DFT results

Formula	Space group	Case	Method	Remark	Result
bismuth magnesium oxide (Bi₂Mg₄O₉)	P3̄c1	Gd on the Bi site	r²SCAN with HSE06 band edges	further charges may be stable	relaxation energy E_rel (hole capture, initial charge -1) 0.38 eV; average phonon energy for hole capture in charge state -1 54 meV; Huang–Rhys factor S (lower bound, hole capture, q = -1) 7.0
LiNbO2	P63/mmc	F on O's site	r²SCAN with HSE06 band edges	further charges may be stable	relaxation energy E_rel (hole capture, initial charge 0) 0.64 eV; average phonon energy for hole capture in charge state 0 49 meV; Huang–Rhys factor S (lower bound, hole capture, q = 0) 13.0
indium(III) selenide (In₂Se₃)	Cc	In vacancy defect, site at 0 0.08 0, multiplicity 4, Wyckoff letter a	r²SCAN+rVV10 with HSE06 band edges	further charges may be stable	Franck–Condon shift for electron capture at charge +1 0.91 eV; average phonon energy ⟨ħω⟩ for electron trapping at a defect of charge +1 13 meV; Huang–Rhys factor (lower bound) for electron capture in the +1 charge state 70.8; classical energy barrier to non-radiative electron capture by the defect in charge state +1 0.00 eV
lanthanum copper hafnium nitride (LaCuHf₂N₄)	Cmcm	Hf vacancy defect	r²SCAN with HSE06 band edges	-	relaxation energy E_rel (hole capture, initial charge -3) 0.22 eV; average phonon energy for hole capture in charge state -3 36 meV; Huang–Rhys factor S (lower bound, hole capture, q = -3) 6.2; ΔEb (classical, nonradiative hole capture, q = -3) 0.10 eV
4H-silicon carbide	-	W on the C site, 2b site (1/3, 2/3, 0.44)	r²SCAN with HSE06 band edges	further charges may be stable	Franck–Condon shift for electron capture at charge +2 0.78 eV; average phonon energy ⟨ħω⟩ for electron trapping at a defect of charge +2 36 meV; Huang–Rhys factor (lower bound) for electron capture in the +2 charge state 21.4; classical energy barrier to non-radiative electron capture by the defect in charge state +2 0.36 eV; PL band maximum ħω_max for radiative capture of a CBM electron in charge state +2 1.05 eV
Be₂SnGeP₄	I4̄	Sm on the Sn site	r²SCAN with HSE06 band edges	-	Franck–Condon shift for electron capture at charge 0 0.33 eV; average phonon energy ⟨ħω⟩ for electron trapping at a defect of charge 0 31 meV; emission FWHM at room temperature for electron capture in charge state 0 0.32 eV
orthorhombic silver aluminate	-	interstitial O	r²SCAN with HSE06 band edges	-	relaxation energy E_rel (hole capture, initial charge -1) 0.54 eV; spectral width of the emission at room temperature (h⁺ capture, initial q = -1) 0.41 eV